compound  symmetry  functional  remark  result
Zr3FeCo8  P-4m2  DFT-r2SCAN  -  magnetic moment per formula unit 12.68 μB
MnBr2  P-3m1  PBE+D3  D3 may have made this false; in its own antiferromagnetic order  total magnetic moment 0.00 μB/formula unit
La5Sc  P-62m  DFT-r2SCAN  -  magnetic moment 0.00 μB per formula unit
OsPd8  I4/mmm  DFT-HSE06  another spin order may be lower  magnetic moment per formula unit 6.14 μB
RbLiPt  P63/mmc  DFT-r2SCAN  -  magnetic moment 0.00 μB per formula unit
Ca7MgZr12O32  Cm  DFT-r2SCAN  -  magnetic moment 0.00 μB per formula unit
CaPtIn2  Cmcm  DFT-r2SCAN  -  total spin moment 0.00 μB per formula unit
ZnAsO2F  P1  HSE06+D3  -  total spin moment per formula unit 0.00 μB
CuMgF4  I4/mcm  DFT-r2SCAN  -  magnetic moment 0.00 μB per formula unit
MnNiCl4  Cmmm  DFT-HSE06  another spin order may be lower  magnetic moment 3.0 μB per formula unit
Lu5CdSc5SiO18  P1  r²SCAN0  -  net magnetic moment 0.00 μB/formula unit
Mg5P3I  Pmma  DFT-r2SCAN  -  net magnetic moment 0.00 μB per formula unit
Cr2Te2BrI  Pmm2  HSE06+D3(BJ)  -  magnetic moment 6.03 μB per formula unit
ZrMn4Si2  P4_2/mnm  DFT-r2SCAN  -  total spin moment 0.00 μB per formula unit
Cs2Li2TiSe4  P4_2/mcm  r²SCAN+rVV10  -  net magnetic moment 0.00 μB/formula unit
RaSr2Bi2  P-3m1  r²SCAN+rVV10  -  total magnetic moment 0.00 μB/formula unit
Ta2Se  P4/nmm  r²SCAN+rVV10  -  total spin moment per formula unit 0.00 μB
Cs3TbF6  Fm-3m  DFT-PBEsol  other calculations of this phase find no net moment  total magnetic moment 6.0 μB per formula unit
MnFeSiO4  Pnma  r²SCAN+U  -  M_tot per f.u. 0.00 μB
W5Co  Cmmm  r²SCAN+rVV10  another spin order may be lower  total spin moment 2.28 μB per formula unit
HfRuTaO7  Cc  r²SCAN+rVV10  -  net moment 0.00 μB/formula unit
Eu2Au4GaGe3  P-4m2  DFT-PBEsol  another spin order may be lower  magnetic moment 13.56 μB/formula unit
MoO2S  Amm2  r²SCAN+D4  -  magnetic moment per formula unit 0.00 μB
IrSCl  R3m  r²SCAN+rVV10  -  total spin moment 0.00 μB per formula unit
cristobalite-type BPO4  -  DFT-HSE06  -  net magnetic moment 0.00 μB/formula unit
Ca2SbI  R-3m  r²SCAN+rVV10  -  total spin moment 0.00 μB per formula unit
TaMnPt2Sn2  P-4m2  DFT-r2SCAN  -  total spin moment per formula unit 4.00 μB
TaNi7  Fm-3m  DFT (LDA)  doubtful  net magnetic moment 0.00 μB per formula unit
Hf5MnCo4  P4/mmm  DFT-PBEsol  -  magnetic moment 1.95 μB per formula unit
LiBaPd  Pnma  DFT-r2SCAN  -  magnetic moment per formula unit 0.00 μB
MnTi2F9  P-3m1  r²SCAN+U  the magnetic order is undecided  magnetic moment 6.0 μB per formula unit
Na3MnNp2N6  C2/m  DFT-r2SCAN  -  magnetic moment 0.00 μB/formula unit